- Hf4CuN2 (No. 63): r2SCAN conventional cell volume (Z = 4) 409.6 Å³
- SrAu2AlSn (No. 44): HSE06 conventional cell volume (Z = 2) 233.6 Å³